Computed values

Hf2CN in #129 by DFT (LDA) (remark: doubtful: it includes the strain energy of another functional's geometry) → energy relative to the Pmm2 order 13.00 meV/atom